First-principles data

Q: What does PBE+U give for rutile TiO₂ (P4₂/mnm, No. 136)?
A: The unit-cell volume (Z = 2) is 64.42 Å³.

Q: What does MACE-MPA-0 (machine-learned potential) give for OsGaO₄ (P2₁/c, No. 14)?
A: The unit-cell volume (12 atoms) is 129.0 Å³.

Task: estimate the r2SCAN meta-GGA result for MgSiF₆ (P312, No. 149).
Answer: volume of the unit cell (24 atoms) 253.9 Å³ and volume per atom 10.58 Å³

Q: What does HSE06 hybrid DFT give for SrSnP (P4/nmm, No. 129)?
A: The unit cell volume is 171.3 Å³, the number of formula units Z is 2 and the volume per atom is 28.55 Å³.

Task: estimate the rVV10 result for Si₆C₅Ge (P3m1, No. 156).
Answer: unit-cell volume 154.2 Å³ and number of formula units Z 1

Q: What does PET-OMat-S (machine-learned potential) give for rhombohedral GeSe?
A: The cell volume (hexagonal axes) is 143.5 Å³ and the number of atoms in the cell is 6.

Task: estimate the r2SCAN meta-GGA result for Na₂Y₂B₂TeO₁₀ (P2₁/c, No. 14).
Answer: unit cell volume 410.0 Å³ and number of atoms in the cell 34

Task: estimate the DFT-LDA result for CdZnO₂ (Pmc2₁, No. 26).
Answer: cell volume V (8 atoms) 107.5 Å³ and volume per atom 13.43 Å³

Q: What does PET-MAD-S 1.6 (machine-learned potential) give for B₂S₂Te (I4₁md, No. 109)?
A: The unit cell volume (Z = 4) is 340.3 Å³ and the volume per atom is 17.02 Å³.

Q: What does GGA-PBEsol give for Y₃GeN₃O₂ (Fmm2, No. 42)?
A: The cell volume (72 atoms) is 888.9 Å³ and the volume per atom is 12.35 Å³.

Task: estimate the SevenNet-0 (machine-learned potential) result for Y3ScAl4 (Im-3m).
Answer: volume of the conventional unit cell 360.1 Å³ and number of atoms in the cell 16

Q: What does PET-OMat-S (machine-learned potential) give for GeSn₃O₈ (Pmmm, No. 47)?
A: The volume of the conventional unit cell (12 atoms) is 143.4 Å³.

Q: What does r2SCAN+rVV10 give for Sr₁₉Sn₅Te₂₄ (Pm, No. 6)?
A: The volume of the conventional unit cell (Z = 1) is 1744 Å³.

Task: estimate the GGA-PBEsol result for NbSn₂ (I4/mmm, No. 139).
Answer: volume of the conventional unit cell 121.9 Å³, number of atoms in the cell 6 and volume per atom 20.31 Å³

Task: estimate the SevenNet-0 (machine-learned potential) result for Ba₂Ca₂P₂O (I4/mmm, No. 139).
Answer: volume of the conventional unit cell 363.2 Å³ and number of formula units Z 2

Q: What does r2SCAN meta-GGA give for La₂TeS (R-3m, No. 166)?
A: The unit cell volume (hexagonal axes) is 356.6 Å³ and the number of atoms in the cell is 12.